compound & symmetry & case & method & remark & result \\
\hline
ordered GeS0.25Te0.75 & R3m & - & TPSSh & - & calculated energy band gap 0.7 eV \\
MgSc2S4 thiospinel & - & p-type conduction & HSE06 with spin–orbit coupling & - & maximum S²σ/τ at 300 K for abs(S) ≥ 100 μV/K 11 ×10¹⁰ W/(m K² s) \\
Tl4Pa3SbO12 & Im-3m & - & r2SCAN & - & Pa 5f orbital occupancy per atom 1.5; normalized first moment of the occupied Pa 5f projected density of states about the VBM -2.55 eV; Sb 5s orbital occupancy per atom 0.8; normalized first moment of the occupied Sb 5s projected density of states about the VBM -7.98 eV; Sb 5p orbital occupancy per atom 1.1; normalized first moment of the occupied Sb 5p projected density of states about the VBM -4.68 eV \\
LaIrGe & I41md & - & PBEsol & - & ρab (phonon-limited, 300 K) 123.9 micro-ohm cm; phonon-limited electrical resistivity ρc at 300 K 102.6 micro-ohm cm; EPC constant λ 0.804; mean free path le of conduction electrons at 300 K 3.310 nm \\
Ba4TiSb4 & P42/nmc & Sm incorporated on the Ba sublattice (SmBa), at the chemical potential limit most favorable to the defect & r²SCAN+rVV10 with HSE06 band edges & - & formation energy at the VBM for charge state +1 0.32 eV; formation energy at the VBM for charge state 0 1.12 eV; formation energy at the VBM for charge state -1 2.32 eV \\
a-O60Sn20Zn20 & - & Li incorporated on the Zn site (LiZn), site-averaged value, EF = Ev, elemental references Li (A2, bcc) and Zn (A3, hcp) & r2SCAN & the same calculation in HSE06 failed its lab check; a learned potential made the glass & defect formation energy (q = 0) 0.36 eV; defect formation energy (q = -1) 0.54 eV \\
CsPb2InBr8 & P-1 & - & r²SCAN+rVV10 & - & average Bader volume per Cs atom 38.8 Å^3; average Bader volume per Pb atom 26.2 Å^3; average Bader volume per In atom 14.9 Å^3; average Bader volume per Br atom 38.2 Å^3 \\
ordered Ge0.5Si0.5O2 & I-4 & electrons in the conduction band & r²SCAN with spin–orbit coupling & - & maximum S²σ/τ at 300 K 3.0 ×10¹⁰ W/(m K² s); maximum S²σ/τ at 600 K 8.4 ×10¹⁰ W/(m K² s); maximum S²σ/τ at 900 K 15 ×10¹⁰ W/(m K² s) \\
AlN & - & B incorporated on the Al sublattice (BAl) & HSE06 & shallow levels aren't counted & highest stable charge state 1 e; lowest stable charge state 0 e \\
KPu2Br5 & Immm & - & r²SCAN+rVV10 & - & total magnetic moment per atom 0.0 μB/atom \\
LaPdSi & I41md & - & PET-OMat-S (machine-learned potential) & - & lowest zone-center optical phonon frequency (negative if imaginary) 67.50 cm-1 \\
C14H4Br6N4 & P-1 & - & optPBE-vdW & - & calculated energy band gap 1.7 eV \\
SrMg3Au3 & P63/m & - & r2SCAN & - & ΔHf -0.6 eV atom⁻¹ \\
marcasite-type OsSb2 & - & - & r2SCAN & - & Os 5d orbital occupancy per atom 7.3; normalized first moment of the occupied Os 5d projected density of states about the VBM -2.28 eV; Sb 5s orbital occupancy per atom 1.6; normalized first moment of the occupied Sb 5s projected density of states about the VBM -9.38 eV; Sb 5p orbital occupancy per atom 3.2; normalized first moment of the occupied Sb 5p projected density of states about the VBM -3.30 eV \\
Y3Mg2Pd2CuAl & Amm2 & - & r2SCAN & - & calculated energy band gap 0.0 eV \\
Gd2H4S & R-3m & - & r2SCAN & - & G-modulus 61.8 GPa; Young's modulus (Y) 150 GPa; Poisson's coefficient ν 0.21; density 6.73 g/cm^3; modulus of hydrostatic compression 87.5 GPa; elastic anisotropy index Aᵁ 0.33 \\